With r2SCAN+rVV10, we obtain for P63/mmc RhTe(10-10) on I41md TaP(001) a shortest distance across of 2.41 Å and a contact potential of 0.232 eV.

With r2SCAN meta-GGA, we obtain for CaAg2GeS4 (space group I222) a largest Pockels coefficient of 2.97 pm/V, a largest n3r of 45.2 pm/V and a largest n3r over the permittivity along the field of 2.97 pm/V.

Calculations on La2Pd4InSb3 (space group P-4m2, #115) with r2SCAN meta-GGA yield a resistivity times mean free path along worst axis of 28.8 ×10⁻¹⁶ Ω m².

With r2SCAN+U, we obtain for K4NpPu3O8 (space group R-3m) a calculated band gap of 1.0 eV.

Calculations on BaRu4Sn6 (space group I-42m, #121) with r2SCAN meta-GGA yield a states at Fermi level with spin-orbit coupling of 0.53 per eV per atom.

With r2SCAN meta-GGA, we obtain for Rb3CdB5O10 (space group P21/c, #14) a mean Bader charge (Rb) of 0.88 e, a mean Bader charge (Cd) of 1.32 e, a mean Bader charge (B) of 2.41 e and a mean Bader charge (O) of -1.60 e.

With r2SCAN shifted to the HSE06 gap, we obtain for KOsOF4 (space group C2/m, #12) a refractive index at long wavelengths of 2.24, an electronic permittivity of 5.02, a refractive index at 589 nm of 2.75, a birefringence at long wavelengths of 1.466, a birefringence at 589 nm of 2.485 and an onset of direct absorption at 1 per μm of 2.58 eV.

Calculations on SrY2Ru (space group P4/mmm) with r2SCAN meta-GGA yield a field gradient Vzz (Sr) of -8.43 ×10²¹ V/m², a field gradient's asymmetry (Sr) of 0.00, a quadrupole coupling size (Sr) of 62.2 MHz, a highest NQR line (Sr) of 10.4 MHz, a field gradient Vzz (Y) of -0.37 ×10²¹ V/m² and a field gradient's asymmetry (Y) of 0.00.

With r2SCAN meta-GGA, we obtain for FeNi6Al (space group P4/mmm, #123) a volume of 11 Å³/atom.

Calculations on MnRuP (space group P21/c, #14) with r2SCAN meta-GGA yield a quadrupole coupling size (Ru) of 26.7 MHz, a highest NQR line (Ru) of 7.38 MHz, a field gradient Vzz (P) of -2.25 ×10²¹ V/m² and a field gradient's asymmetry (P) of 0.34.

Calculations on a Mg_i center in MgMoO4·H2O (space group P-1, #2) with r2SCAN with HSE06 band edges (remark: further charges may be stable) yield a unpaired electrons (charge +2) of 0.00, a unpaired electrons (charge +1) of 1 and a unpaired electrons (charge 0) of 2.

With DFT (PBEsol), we obtain for TiMo5Ge2 (space group P-4m2) a lowest optical phonon at the zone centre (negative if imaginary) of 146.3 cm⁻¹, a resistivity from phonons at 300 K (in the basal plane) of 23.32 μΩ cm, a resistivity from phonons at 300 K (along c) of 32.88 μΩ cm, an electron-phonon coupling constant λ of 0.438 and an electrons' mean free path at 300 K of 5.304 nm.

Calculations on K3AgZn2Se4 (space group Cm, #8) with DFT-LDA (remark: doubtful) yield a hole mass (harmonic mean over directions) of 5.114 m_e.

With r2SCAN+rVV10, we obtain for KLi2AcCl6 (space group R3, #146) an electron density of states mass of 0.70 m_e, an effective density of conduction states at 300 K of 1.5e+19 per cm³, a distance to the next conduction band of 0.24 eV, a hole mass of 2.5 m_e, a hole density of states mass of 3.4 m_e and an effective density of valence states at 300 K of 1.6e+20 per cm³.

With r2SCAN+rVV10 with HSE06 band edges, we obtain for interstitial H in orpiment (As2S3) (space group P21/c) an emission width at 300 K (electron capture at charge 0) of 0.45 eV.

Calculations on Y4Ag3Cd (space group P4/mmm, #123) with DFT (PBEsol) yield a density of states within about 0.2 eV of the Fermi level of 0.781 states/eV per atom.